First-principles data

La₂Rh₄CoNiB₂ in I4/mmm, No. 139
functional: DFT (r2SCAN)
frequency of the lowest Γ-point optical mode (negative values denote imaginary frequencies): 60.41 cm^-1

Nb₂FePd in P4/mmm, No. 123
functional: r2SCAN with spin–orbit coupling
orbital contribution to the Nb magnetic moment with spins oriented along the c axis: -0.003 Bohr magnetons
orbital contribution to the Fe magnetic moment with spins oriented along the c axis: 0.041 Bohr magnetons
orbital contribution to the Pd magnetic moment with spins oriented along the c axis: -0.001 Bohr magnetons
μ_orb of Nb (spins ∥ a): -0.003 Bohr magnetons
μ_orb of Fe (spins ∥ a): 0.038 Bohr magnetons
μ_orb of Pd (spins ∥ a): 0.007 Bohr magnetons

antifluorite K₂PtCl₆, K self-interstitial
functional: DD-RSH-CAM
remark: further charges may be stable
(1+/0) charge transition level above the VBM: 3.72 eV
(1+/0) charge transition level below the CBM: 1.00 eV

Mg6HgO7 in I4/mmm
functional: DFT (r2SCAN)
formation energy from the elements: -2.52 eV per atom

Li7N2I in R3m
functional: hybrid DFT (HSE06)
computed band gap: 2.88 eV

CaLa3Te4 in Pm-3m
functional: DFT (r2SCAN)
formation energy from the elements: -1.83 eV per atom

C2H10CrN2O4 in P212121
functional: r2SCAN+U+rVV10
electron DOS mass mde: 22 m0
electron effective density of states (Nc) at 300 K: 2.7e+21 cm^-3
energy of the next conduction band above the lowest one: 0.00 eV
hole effective mass mh*: 33 m0
hole density-of-states effective mass: 24 m0
effective density of states in the valence band at 300 K: 2.9e+21 cm^-3

La₂O in P4/mmm, No. 123
functional: DFT (r2SCAN)
formation energy from the elements: -2.01 eV per atom

NiRh₅Al₄ in P4/mmm, No. 123
functional: DFT (r2SCAN)
d(log moment)/d(log volume): 0.67
K: 216 GPa

cubic GaAs(110) on cubic SiGe(110), fit 2
functional: r2SCAN+rVV10 with HSE06 band edges
remark: this method missed its lab check
VBM of GaAs relative to SiGe: -0.29 eV
CBM of GaAs relative to SiGe: 0.01 eV

TeAsF in P3m1, No. 156
functional: HSE06+D3
V/N: 21.3 Å3/atom

Rb₂Ni₂CoS₄ in Fmmm, No. 69
functional: r2SCAN shifted to the HSE06 gap
refractive index along the a axis at 589 nm: 2.72
n (E ∥ b, λ = 589 nm): 2.71
index of refraction along c at a wavelength of 589 nm: 2.39

ordered Cd₀.₆Zn₀.₄Se₀.₂Te₀.₈ in F222, No. 22, Sb-on-Te substitution (next to 2 Cd and 2 Zn), substituted fraction x = 1/12
functional: r2SCAN+SOC
remark: doubtful: it includes the strain energy of another functional's geometry
substitution energy: 1.66 eV

Ca8CuAu2 in Cm
functional: DFT (r2SCAN)
bare plasma frequency ωpl: 2.47 eV
root mean square (RMS) electron velocity on the Fermi surface: 3.06 ×10⁵ m/s
product of electrical resistivity ρ and carrier mean free path λ: 26.9 ×10⁻¹⁶ Ω m²
lowest Drude plasma frequency: 2.33 eV
maximum plasma frequency: 2.63 eV
ρλ product along the best axis: 24.4 ×10⁻¹⁶ Ω m²

ordered CdSe₀.₂₅S₀.₇₅ in Pmn2₁, No. 31, Se antisite on the Cd site, Wyck. 4b, frac. coords. 0.24 0.66 0.98
functional: r2SCAN+rVV10 with HSE06 band edges
remark: further charges may be stable
zero-phonon line energy E_ZPL for capture of an electron by the defect with charge +1: 1.37 eV
reorganisation energy λ for electron capture by a centre of charge +1: 0.54 eV
mean phonon energy Eph for capture of an electron by the +1 charge state: 22 meV
Huang–Rhys factor (lower bound) for electron capture in the +1 charge state: 24.9
classical activation energy for non-radiative electron capture by a centre of charge +1: 0.32 eV
vertical emission energy for radiative electron capture by the +1 state: 0.83 eV

CsNbN₂ in Fd3̄m, No. 227, (111) slab
functional: DFT (r2SCAN)
surface energy σ: 1.17 J/m^2